Calculated properties

According to DFT-PBEsol, Al$_{2}$AsInP$_{2}$ (space group P3m1) has a volume of the unit cell of 137.1 Å³ and a number of atoms in the cell of 6.

According to DFT-r2SCAN, Zr4Ir2N (space group Fd-3m) has a cell volume V (Z = 16) of 1917 Å³.

According to DFT-r2SCAN, PPd$_{3}$Pt (space group C2/m) has a unit cell volume of 302.0 Å³, a number of atoms in the cell of 20 and a volume per atom of 15.10 Å³.

At the DFT (LDA) level, GaHf$_{6}$InN (space group F-43m) shows a unit-cell volume of 646.5 Å³ and a number of formula units Z of 4.

At the PBE+D3(BJ) level, tin ditelluride (space group P-3m1) shows a conventional cell volume of 91.00 Å³ and a number of atoms in the cell of 3.

According to r²SCAN+U, FeSbO4 (space group P2/c) has a volume of the unit cell of 131.2 Å³ and a number of atoms in the cell of 12.

According to DFT-PBE, Ti2BeSi2 (space group Immm) has a conventional cell volume of 136.6 Å³ and a number of atoms in the cell of 10.

According to DFT-PBE, zinc oxide (space group Cmc2$_{1}$) has a unit cell volume (8 atoms) of 98.81 Å³ and a volume per atom of 12.35 Å³.

At the PET-OMat-S (machine-learned potential) level, Co$_{2}$Fe$_{3}$Pd (space group P4/mmm) shows a unit cell volume of 73.67 Å³ and a number of atoms in the cell of 6.

According to DFT-r2SCAN, FeMnPt$_{6}$ (space group Fm-3m) (remark: not the ground state) has a conventional cell volume (Z = 4) of 474.4 Å³.

At the DFT-r2SCAN level, Ba$_{2}$EuNpO$_{6}$ (space group P2$_{1}$/c) shows a unit-cell volume of 337.0 Å³ and a number of atoms in the cell of 20.

According to DFT-PBE, AgCrCs$_{2}$S$_{4}$ (space group I-4) has a unit-cell volume (Z = 2) of 490.7 Å³ and a volume per atom of 30.67 Å³.